r2SCAN gives Al₂SbP in No. 122 (2 GPa) a median energy of the optical transitions of 4.564 eV.
r2SCANh predicts that Ca4GeS5 in I4 has a median energy of the optical transitions of 6.164 eV.
MN15-L gives Li₄CdN₂ in No. 12 (ε_biax = +1.2% in the (0001) plane) a median energy of the optical transitions of 3.884 eV.
r2SCAN gives tin(II) telluride in No. 62 a median energy of the optical transitions of 2.481 eV and an energy relative to the NiAs type structure of -54.46 meV/atom.
r2SCAN predicts that CaSbO3 in R-3 (on the lattice of CaBiO3) has a median energy of the optical transitions of 5.777 eV.
HSE06+BSE predicts that calcium zirconium oxide in No. 38 has a median energy of the optical transitions of 7.659 eV.